With r2SCAN+U, we obtain for CrGe₂O₆ in Cmmm, No. 65 a volume of the conventional unit cell of 338.0 Å³, a number of atoms in the cell of 36 and a volume per atom of 9.390 Å³. With r2SCAN, we obtain for iridium monosilicide in P2₁/c, No. 14 a volume of the conventional unit cell of 110.3 Å³ and a number of formula units Z of 4. With r2SCAN, we obtain for VPd₂ in Immm, No. 71 a volume of the conventional unit cell (6 atoms) of 86.58 Å³. With PBEsol, we obtain for YAsS in Pnma, No. 62 a volume of the conventional unit cell (Z = 4) of 241.2 Å³. Calculations on HfIr₂In in I4/mmm, No. 139 with BLYP yield a volume of the conventional unit cell (8 atoms) of 144.4 Å³. With r2SCAN, we obtain for orthorhombic perovskite neodymium cobalt oxide a volume of the conventional unit cell (Z = 4) of 215.2 Å³ and a volume per atom of 10.76 Å³. Calculations on CuZn₂O₃ in P4₂/mmc, No. 131 with r2SCAN yield a volume of the conventional unit cell of 137.9 Å³ and a number of formula units Z of 2. With GFN1-xTB (tight binding), we obtain for Al₄PAs₂Sb in P4̄m2, No. 115 a volume of the conventional unit cell of 179.1 Å³ and a number of formula units Z of 1.